| formula | symmetry | system | functional | remark | result |
|---|---|---|---|---|---|
| Cu2Al2TeSe3 | C2, No. 5 | Si dopant on an Al site (Si_Al) | r²SCAN with HSE06 band edges | - | zero phonon line (hole capture at charge 0) 1.57 eV; relaxation energy (hole capture at charge 0) 0.43 eV; mean phonon energy (hole capture at charge 0) 21 meV; lower bound on the Huang Rhys factor (hole capture at charge 0) 21.0; classical barrier to nonradiative capture (hole capture at charge 0) 0.75 eV; emission peak if radiative (hole capture at charge 0) 1.14 eV |
| ZnGaAlO4 | Imma, No. 74 | O monovacancy (V_O), site 8i at 0.23 0.25 0.02 | r²SCAN with HSE06 band edges | further charges may be stable | zero phonon line (hole capture at charge +1) 2.90 eV; relaxation energy (hole capture at charge +1) 1.25 eV; mean phonon energy (hole capture at charge +1) 46 meV; lower bound on the Huang Rhys factor (hole capture at charge +1) 27.0; classical barrier to nonradiative capture (hole capture at charge +1) 0.55 eV; emission peak if radiative (hole capture at charge +1) 1.65 eV |